Calculated properties

According to GGA-PBEsol, BaBi2ZrO6 [R3] has a cell volume V (hexagonal axes, Z = 3) of 483.7 Å³.